Calculated properties

Within r2SCAN+rVV10, LiLuS2 (space group P-3m1) is found to have a net spin moment of 0.0 Bohr magnetons per atom.
Within r2SCAN+rVV10, MgMnI4 (space group R-3m) is found to have a net spin moment of 0.0 Bohr magnetons per atom.
Within r2SCAN+rVV10, thortveitite-type indium germanate (space group C2/m) is found to have a net spin moment of 0.0 Bohr magnetons per atom.
Within r2SCAN+rVV10, Sr3Fe2O5Cl2 (space group I4/mmm) is found to have a net spin moment of 0.0 Bohr magnetons per atom.
Within r2SCAN+rVV10, K2LiTlCl6 (space group Fm-3m) is found to have a net spin moment of 0.0 Bohr magnetons per atom.
Within r2SCAN, RhBi2 (space group Pa-3) is found to have a net spin moment of 0.0 Bohr magnetons per atom.
NdCuSb2 (space group P4/nmm) was studied in r2SCAN (remark: 4f moments left out), where its net spin moment equals 0.0 Bohr magnetons per atom.
Within r2SCAN, rutile zinc fluoride (space group P42/mnm) is found to have a net spin moment of 0.0 Bohr magnetons per atom.
potassium hexafluorotitanate (space group P-3m1) was studied in r2SCAN+rVV10, where its net spin moment equals 0.0 Bohr magnetons per atom.
Within r2SCAN, NaLi2Tl3F12 (space group P3) is found to have a net spin moment of 0.0 Bohr magnetons per atom.
Within r2SCAN, NaAgSb (space group F-43m) is found to have a net spin moment of 0.0 Bohr magnetons per atom.
Within r2SCAN+D4, Nb2Br5Cl3 (space group Cc) is found to have a net spin moment of 0.0 Bohr magnetons per atom.
Within PBEsol, CsKLa2O4 (space group C2/m) is found to have a net spin moment of 0.0 Bohr magnetons per atom.
cadmium metatantalate (space group Cc) was studied in r2SCAN, where its net spin moment equals 0.0 Bohr magnetons per atom.
Within r2SCAN, YCu4Al8 (space group I4/mmm) is found to have a net spin moment of 0.0 Bohr magnetons per atom.
Zr3IrPt2Ga3 (space group P-62m) was studied in r2SCAN, where its net spin moment equals 0.0 Bohr magnetons per atom.